First-principles data

Calculations on Ga₂Al₃As₂Sb₃ (space group R3m) (at 1.5 gigapascals) with PBEsol yield a wavenumber of the lowest-lying optical phonon at the Brillouin zone centre (negative if imaginary) of 33.57 cm^-1.

With r2SCAN+rVV10 shifted to the HSE06 gap, we obtain for Au2(Se6)(AsF6)2 (space group P-1) a theoretical energy difference ΔE (absorption onset minus band gap) of 0.14 eV, a direct absorption onset at α = 10 μm⁻¹ of 2.35 eV, a direct absorption coefficient at 589 nm of 0.00 per μm and an ideal solar cell efficiency for a 0.5 μm thick absorber with direct absorption only of 15.2 %.

With r2SCAN+rVV10, we obtain for Co₂PdNb₄Se₁₂ (space group C2/m) a NN Co–Se separation of 2.35 angstrom, a NN Pd–Se separation of 2.44 angstrom and a NN Nb–Se separation of 2.52 angstrom.

With AM05, we obtain for Zr₂VN₃ (space group C2/m) a mean density of states in a window of roughly ±0.4 eV centred on E_F of 0.507 states/eV per atom, a spin polarization P close to the Fermi level of 24.47 % and a largest local magnetic moment (spin contribution) of 1.275 Bohr magnetons.

With r2SCAN+rVV10 shifted to the HSE06 gap, we obtain for Tl₂Se₅ (space group C2/m) a theoretical energy difference ΔE (absorption onset minus band gap) of 0.12 eV, a direct absorption onset at α = 10 μm⁻¹ of 1.41 eV, a direct absorption coefficient at 589 nm of 34 per μm and an ideal solar cell efficiency for a 0.5 μm thick absorber with direct absorption only of 21.8 %.

Calculations on SrCaLaSbO₆ (space group P-1) with r2SCAN yield an electron effective mass at 10° from the normal to the ab plane of 0.66 mₑ, a conduction-band effective mass at 12° to the b direction of 0.83 mₑ and an electron effective mass at 6° from the normal to the bc plane of 0.91 mₑ.

With r2SCAN+rVV10, we obtain for TlScSe4 (space group P4/nbm) an electric field gradient (EFG) V_zz at selenium nuclei of 50.2 ×10²¹ V/m² and a quadrupole asymmetry parameter for selenium of 0.12.

Calculations on Ba2AmOsO6 (space group Fm-3m) with r2SCAN yield an electric field gradient (EFG) V_zz at barium nuclei of -0.84 ×10²¹ V/m², a quadrupole asymmetry parameter for barium of 0.00, a magnitude of e²qQ/h at the Ba site of 4.77 MHz, a Ba NQR frequency ν_NQR (highest line) of 2.38 MHz, an electric field gradient (EFG) V_zz at oxygen nuclei of 5.32 ×10²¹ V/m² and a quadrupole asymmetry parameter for oxygen of 0.00.

With r2SCAN, we obtain for Ba₄CuIr₂O₉ (space group P1) an average electron effective mass of 3.20 mₑ.

Calculations on LiRaBiSe₃ (space group P2₁/m) with r2SCAN+rVV10 yield a number of 6s electrons per bismuth atom in filled states of 2.0, a barycentre of the filled part of the Bi 6s band referenced to the valence band edge E_v of -9.80 eV, a number of 6p electrons per bismuth atom in filled states of 2.3, a number of 4p electrons per selenium atom in filled states of 5.0 and a barycentre of the filled part of the Se 4p band referenced to the valence band edge E_v of -1.49 eV.

With r2SCAN, we obtain for Ti₂WSn (space group P4/mmm) an incompressibility of 166 GPa.

Calculations on YPdAuSn (space group F-43m) with r2SCAN yield an elastic modulus c11 of 118 GPa, an elastic modulus c12 of 104 GPa and an elastic modulus c44 of 29.6 GPa.

With PBEsol, we obtain for TiCu₂Ag₆ (space group Immm) a magnetic moment of 0.08 μ_B/atom.

Calculations on Ga₂SSeTe (010) (space group Cm) (9.7 Å thick film) with r2SCAN yield an E_surf of 0.30 J/m².

Calculations on orthorhombic perovskite YScO₃(001) covered by hexagonal Hf₃Al₃C₅(0001) with r2SCAN+rVV10 (remark: this method failed a lab check: work of separation) yield a work of interfacial separation of 2.76 J/m².

With r2SCAN, we obtain for TiTaFe2 (space group Fm-3m) a volume-normalised absorption cross-section of a small spherical particle in water over 400–700 nm of 10 μm²/μm³ and a volume-normalised absorption cross-section of a small spherical particle in water over 700–1350 nm of 4.4 μm²/μm³.